Within r2SCAN, the Ga3CuP2Se2(001) surface (P-4m2) is found to have a surface energy γ of 0.37 J m-2.
Within r2SCAN+rVV10, the CuK2Cl5(103) surface (I4mm) is found to have a surface energy γ of 0.24 J m-2.
Within r2SCAN+rVV10, the (101) surface of HgBe4Te5 (C222) is found to have a surface energy γ of 0.45 J m-2.
the WLa2O6(100) surface (Pmn2_1) (11.0 Å thick layer) was studied in HISS+SOC (remark: doubtful: it includes the strain energy of another functional's geometry), where its surface energy γ equals 1.06 J m-2.
the Pt2Ta(110) surface (I4/mmm) (11.9 Å thick layer) was studied in PBEsol, where its surface energy γ equals 2.03 J m-2.
The (100) surface of MnFe6In3GaTiO18 (Pc) was studied in r2SCAN+U, where its surface energy γ equals 1.17 J m-2.
Within r2SCAN+rVV10, the (103) surface of NaYS4 (P4/nbm) is found to have a surface energy γ of 0.68 J m-2.
the CuNiYLa(110) surface (F-43m) (7.3 Å thick layer) was studied in HSE06 (remark: doubtful: it includes the strain energy of another functional's geometry), where its surface energy γ equals 0.92 J m-2.
Within r2SCAN, the Zn2Sc(11-20) surface (P6/mmm) (6.4 Å thick layer) is found to have a surface energy γ of 1.65 J m-2.
the perovskite YFO(001) surface was studied in r2SCAN+U, where its surface energy γ equals 1.48 J m-2.
the Y6BaSi3B6O24F2(20-21) surface (P3m1) was studied in r2SCAN, where its surface energy γ equals 1.44 J m-2.
Within r2SCAN, the PtNi3Si4(012) surface (P2_1/m) (without spin polarization) is found to have a surface energy γ of 1.56 J m-2.
The (100) surface of Tl2ThTe3 (P21/m) was studied in r2SCAN+rVV10, where its surface energy γ equals 0.25 J m-2.
the P2Te2O9(13-1) surface (Cc) was studied in r2SCAN, where its surface energy γ equals 0.68 J m-2.
the Ni3Sn-type Rh3Mo(10-11) surface (2 Rh termination above MoRh) was studied in r2SCAN, where its surface energy γ equals 2.90 J m-2.
Within BEEF-vdW, the (001) surface of CdZnGe2O6 (C2/c) (10.6 Å film) (remark: doubtful: it includes the strain energy of another functional's geometry) is found to have a surface energy γ of 0.88 J m-2.